DFT results

r²SCAN predicts that monoclinic Sc4SeS4 in C2/m has a bulk modulus B of 73 GPa.

r²SCAN predicts that Rb2Sc6S9 in P-31m has a bulk modulus B of 40 GPa.

r²SCAN+U gives tetragonal MgNi2O4 in I41/amd a bulk modulus B of 168 GPa.

r²SCAN predicts that tetragonal Ti2Mo2Ni in I4/mmm has a bulk modulus B of 195 GPa.

r²SCAN gives Fe5Pt in Cmmm a bulk modulus B of 195 GPa.

Measurements on Cr (Im-3m) find a bulk modulus of 160 GPa (bcc). vdW-DF3-opt2 gives α-Cr a bulk modulus B of 222 GPa.

r²SCAN predicts that tetragonal MnRuAl2 in P4/mmm has a bulk modulus B of 165 GPa.

r²SCAN predicts that tetragonal TiTa3Hg in P4/nmm has a bulk modulus B of 142 GPa.

r²SCAN gives RuPdZn6 in Fm-3m a bulk modulus B of 146 GPa.

r²SCAN gives ZnBe7O8 in P-4m2 a bulk modulus B of 213 GPa.

PBEsol predicts that tetragonal BaCo2B2 in I4/mmm has a bulk modulus B of 106 GPa.

PBEsol predicts that tetragonal CaPdGa2Sn in I4mm has a bulk modulus B of 69 GPa.

PBEsol gives K2NaRhH6 in P-3m1 a bulk modulus B of 14 GPa.

r²SCAN gives ZnBe3Se4 in P-43m a bulk modulus B of 76 GPa.

r²SCAN+rVV10 gives cubic CaLa6Se8 in Fm-3m a bulk modulus B of 65 GPa.

PBEsol gives trigonal Ta2VC3 in P-3m1 a bulk modulus B of 331 GPa.

r²SCAN+rVV10 predicts that orthorhombic Ag2SbS3 in Imm2 has a bulk modulus B of 33 GPa.

PBEsol gives orthorhombic Zn2InNO2 in Cmc21 a bulk modulus B of 136 GPa.

PBEsol predicts that monoclinic InAl4SbP4 in Cm has a bulk modulus B of 75 GPa.

r²SCAN gives rhombohedral BaSc3(BO3)4 in R32 a bulk modulus B of 133 GPa.

r²SCAN predicts that tetragonal MgCd2ZnTe4 in P-4m2 has a bulk modulus B of 42 GPa.

r²SCAN+U predicts that rhombohedral Ni2AlTaO6 in R3 has a bulk modulus B of 201 GPa.

r²SCAN gives tetragonal Ca2Pd3ZnAl4 in P-4m2 a bulk modulus B of 87 GPa.

r²SCAN+rVV10 gives triclinic C12H14Cu3I3N4S in P-1 a bulk modulus B of 16 GPa.